With r2SCAN+D3(BJ), we obtain for monoclinic C4H4As8 [P2_1/c, no. 14] (at 2 GPa) a calculated band gap of 0.0 eV.

With r2SCAN meta-GGA, we obtain for Ti6AgBi [Amm2] a number of electrons in occupied 6p states per Bi atom of 3.8 and a band center ε_6p − E_F of occupied Bi states of -4.01 eV.